We ran GGA-PBEsol on tetragonal ordered Ba0.8Sr0.2O (#87) (+1.12% [110]/[001] shear strain) and found that its static dielectric constant is 90.

When monoclinic Cd3 Se1 Te4 Zn2 (#8) (under 6 GPa) is calculated with SG4, the theoretical band gap is 0.9 eV.